Simulation summary

Ru6ZnGaSn4 in P6/mmm | DFT-PBEsol | ΔHf 0.10 eV/atom
Ga2GeTe in I-42d | r2SCAN+rVV10 | VB1–VB2 splitting 0.00 eV
CdO (cadmium oxide) in Fm-3m, -1.6% axial strain in the [001] direction | DFT-r2SCAN | lowest optical-branch frequency at the BZ center (negative for an imaginary mode) 246.7 cm-1
In2Al2NP3 in Amm2, on the lattice of In2Al2NAs3 | PET-OMAD-S (machine-learned potential) (remark: without LO-TO splitting) | maximum zone-center phonon frequency (no LO-TO splitting) 533 cm-1